Computed values

- BrGaHgSe in #156: r²SCAN+rVV10 splitting of the top two valence bands 1.78 eV
- AlGa<sub>3</sub>P<sub>4</sub> in #38: GGA-PBEsol lowest optical phonon frequency at Γ (imaginary shown as negative) 76.44 cm^-1, mean phonon thermal conductivity κ<sub>ph</sub> at a temperature of 300 K 49.32 W/m-K, lattice thermal conductivity (κ<sub>xx</sub> + κ<sub>yy</sub> + κ<sub>zz</sub>)/3 at 300 K with one isotope per element 51.01 W/m-K
- Ge<sub>9</sub>Si<sub>7</sub> in #156, +0.8% uniaxial strain along [0001]: r²SCAN lowest optical phonon frequency at Γ (imaginary shown as negative) 39.58 cm^-1
- HfO<sub>4</sub>Si in #141, vacancy–H complex (V<sub>Si</sub>–H<sub>i</sub>): r²SCAN (remark: v_Si(-4) may not be converged; v_Si can rearrange into a lower defect) complex binding energy for (V<sub>Si</sub>–H<sub>i</sub>)<sup>3-</sup> formed from V<sub>Si</sub><sup>4-</sup> + H<sub>i</sub><sup>+</sup> (positive = bound) 3.85 eV
- Ir<sub>2</sub>NpSi<sub>2</sub> in #129, +0.75% uniaxial strain along [001]: HSE (remark: not the ground state) density of states within about 0.2 eV of the Fermi energy 0.508 states/eV per atom, spin polarization around the Fermi energy 15.45 %, maximum spin magnetic moment on a single atom 3.632 Bohr magnetons, energy relative to the unstrained structure 0.624 meV/atom, uniaxial stress σ (positive in tension) 1.657 GPa
- BaO in #194, at 300 K: r²SCAN+rVV10 κ<sub>L</sub>,a 5.9 W/m-K, lattice thermal conductivity along the b axis 5.9 W/m-K, lattice thermal conductivity along the c axis 9.2 W/m-K [lab value: BaO (Fm-3m): thermal conductivity 3 W/(m K) (ceramic, 298 K)]
- BaGdO3 in Imma: r²SCAN (remark: has imaginary modes) most negative vibrational frequency of the lattice -24 cm^-1
- Ca<sub>2</sub>Ge<sub>4</sub>MnPt<sub>3</sub> (100) surface in #115, CaMnPtGe<sub>2</sub> termination above CaPt<sub>2</sub>Ge<sub>2</sub> and, on the other side, CaPt<sub>2</sub>Ge<sub>2</sub> termination above CaMnPtGe<sub>2</sub>: r²SCAN average surface energy of the two slab faces 1.03 J m⁻², mean tensile surface stress τ (in-plane average) 1.3 N/m